{"formula": "Au (gold)", "sg": "I4/mmm, No. 139", "xc": "DFT (PBEsol)", "cell volume V [Å³]": 34.29, "number of atoms in the cell": 2, "volume per atom [Å³]": 17.15}
{"formula": "C2 Cu1 Fe1 O6", "sg": "R3̄, No. 148", "xc": "CHGNet 0.3.0 (machine-learned potential)", "cell volume V (hexagonal axes, 30 atoms) [Å³]": 295.5}
{"formula": "Mo1 S8 Sr1 W5", "sg": "P1, No. 1", "xc": "DFT (r2SCAN)", "cell volume V [Å³]": 290.7, "number of formula units Z": 1}
{"formula": "Cd (cadmium)", "sg": "I4/mmm, No. 139", "xc": "DFT (PBE)", "cell volume V [Å³]": 46.51, "number of atoms in the cell": 2}
{"formula": "Al1 Bi2 O6 Sc1", "sg": "R3, No. 146", "xc": "DFT (PBE)", "cell volume V (hexagonal axes) [Å³]": 382.6, "number of formula units Z": 3, "volume per atom [Å³]": 12.75}
{"formula": "Ru2 S3 Se1", "sg": "R3̄, No. 148", "xc": "r2SCAN+rVV10", "cell volume V (hexagonal axes) [Å³]": 558.4, "number of formula units Z": 6}
{"formula": "Ga5P2As3", "sg": "I-4m2", "xc": "hybrid DFT (HSE06)", "cell volume V [Å³]": 437.8, "number of formula units Z": 2}
{"formula": "Hf1 Mg4 O12 Ti2 Zr1", "sg": "R3, No. 146", "xc": "SevenNet-0+D3(BJ) (machine-learned potential)", "cell volume V (hexagonal axes, 60 atoms) [Å³]": 654.2, "volume per atom [Å³]": 10.90}
{"formula": "NbC", "sg": "P63/mmc", "xc": "DFT (PBEsol)", "cell volume V [Å³]": 43.91, "number of formula units Z": 2}
{"formula": "TiCoAl", "sg": "Cmcm", "xc": "EAM (force field)", "remark": "doubtful: it relaxed to a cell whose proportions differ from the given one's by over 8%", "cell volume V [Å³]": 180.7, "number of atoms in the cell": 12}
{"formula": "Al3 Co1 Nb3 Si2", "sg": "P6̄2m, No. 189", "xc": "DFT (PBEsol)", "cell volume V (9 atoms) [Å³]": 130.1, "volume per atom [Å³]": 14.46}
{"formula": "Mo1 Ni1 Pt1 V1", "sg": "Pmmm, No. 47", "xc": "DFT (LDA)", "cell volume V [Å³]": 51.95, "number of atoms in the cell": 4, "volume per atom [Å³]": 12.99}